## TiCu intermetallic [P3m1]
MACE-MPA-0 (machine-learned potential) results
unit cell volume: 146.4 Å³
number of formula units Z: 5

## Cs6InAs3 [P21/m]
DFT (PBE) results
unit cell volume: 855.2 Å³
number of atoms in the cell: 20
volume per atom: 42.76 Å³

## ZnMgCd4Se5Te [Cm]
r2SCAN+D3(BJ) results
unit cell volume (Z = 2): 670.9 Å³
volume per atom: 27.95 Å³

## CoAuIn2Al2 intermetallic [R-3m]
PET-OMat-S (machine-learned potential) results
unit cell volume (hexagonal axes): 359.4 Å³
number of atoms in the cell: 18

## C11H20AuClN2 [C2/c]
r2SCAN+rVV10 results
unit cell volume: 1312 Å³
number of formula units Z: 4

## tungsten aluminum carbide W4AlC3 [P63/mmc]
PET-OMAD-S (machine-learned potential) results
unit cell volume (Z = 2): 189.9 Å³
volume per atom: 11.87 Å³

## SrCaSe4 [C2/m]
DFT (PBEsol) results
unit cell volume (12 atoms): 329.4 Å³

## FeCoSn2 intermetallic [P4/mmm]
DFT (PBEsol) results
unit cell volume (Z = 1): 59.59 Å³

## NiAs-type CuSn [P63/mmc]
DFT (PBEsol) results
unit cell volume (4 atoms): 73.19 Å³

## Mg2Si [Fm-3m]
PBEsol+D3(BJ) results
unit cell volume (Z = 4): 248.3 Å³
volume per atom: 20.69 Å³

## TiNb2Ni3 [P4/mmm]
BEEF-vdW results
unit cell volume (Z = 1): 84.71 Å³

## lutetium cobalt osmium silicide Lu2Co3OsSi4 [P-4m2]
r2SCAN meta-GGA results
unit cell volume (Z = 1): 146.5 Å³

## Zn4AgLi3Pd4Ba4 [R3m]
r2SCAN+D3(BJ)-ATM results
unit cell volume (hexagonal axes): 1159 Å³
number of atoms in the cell: 48
volume per atom: 24.14 Å³

## Sr2PbSnO6 [C2/m]
SevenNet-0+D3(BJ) (machine-learned potential) results
unit cell volume: 286.8 Å³
number of formula units Z: 2

## SnSi2P3 [P1]
r2SCAN+rVV10 results
unit cell volume: 270.5 Å³
number of atoms in the cell: 12

## gallium indium yttrium nitride GaInY2N4 [P4/mmm]
DFT (PBEsol) results
unit cell volume: 103.9 Å³
number of atoms in the cell: 8

## Ta2Mo5 [R-3m]
EAM (force field) results
unit cell volume (hexagonal axes, 21 atoms): 340.4 Å³

## MnPtCo3Ni3 [Amm2]
SevenNet-l3i5 (machine-learned potential) results
unit cell volume: 187.0 Å³
number of formula units Z: 2
volume per atom: 11.69 Å³

## SrPtZn intermetallic [P-6m2]
r2SCAN meta-GGA results
unit cell volume (Z = 1): 70.81 Å³
volume per atom: 23.60 Å³

## Al2Ga2NSb3 [Cm]
HSE06 hybrid DFT results
unit cell volume: 369.8 Å³
number of atoms in the cell: 16

## FeSc4SeS2 [P2/m]
r2SCAN meta-GGA results
unit cell volume (8 atoms): 150.3 Å³

## yttrium chromium platinum silicide Y2CrPt3Si4 [P-4m2]
r2SCAN+rVV10 results
unit cell volume: 169.2 Å³
number of formula units Z: 1
volume per atom: 16.92 Å³

## SiCO4 [C2221]
r2SCAN meta-GGA results
unit cell volume: 242.0 Å³
number of formula units Z: 4
volume per atom: 10.08 Å³

## A-site-ordered perovskite Ru4Cu3SrO12
r2SCAN meta-GGA results
unit cell volume (40 atoms): 412.4 Å³